First-principles data

Ru2GeSi [P4/mmm, No. 123] by PBEsol → cell volume (4 atoms) 51.70 Å³
rhombohedral lanthanum aluminium oxide [R-3c, No. 167] by LDA → unit cell volume (hexagonal axes) 316.5 Å³, number of atoms in the cell 30, volume per atom 10.55 Å³
YNiGa2 [Cmcm, No. 63] by r2SCAN → unit cell volume 274.1 Å³, number of formula units Z 4
B2 RuGa [Pm-3m] by PBE → cell volume 27.79 Å³, number of formula units Z 1, volume per atom 13.89 Å³
chalcopyrite magnesium silicon diphosphide by WC → cell volume V 331.9 Å³, number of atoms in the cell 16
CdHg3SSeTe2 [Cm, No. 8] by PET-MAD-S 1.6 (machine-learned potential) → unit cell volume 503.1 Å³, number of formula units Z 2
ScZn3GaO6 [R3m, No. 160] by HSE06 → conventional cell volume (hexagonal axes) 380.8 Å³, number of formula units Z 3
LiCaSb [Pnma, No. 62] by r2SCAN+rVV10 → unit-cell volume (12 atoms) 290.8 Å³
Sr2ZrSnO6 [P4/m] by MACE-MPA-0+D3(BJ) (machine-learned potential) → cell volume V 138.2 Å³, number of formula units Z 1
Ag2GeS3 [Cmc21, No. 36] by SevenNet-0 (machine-learned potential) → volume of the unit cell (Z = 4) 552.6 Å³
TaNb6P7 [R-3m, No. 166] by PET-MAD-S 1.6 (machine-learned potential) → unit cell volume (hexagonal axes) 691.3 Å³, number of formula units Z 3, volume per atom 16.46 Å³
LaPd2Ge2 [I4/mmm] by r2SCAN → volume of the unit cell (Z = 2) 195.1 Å³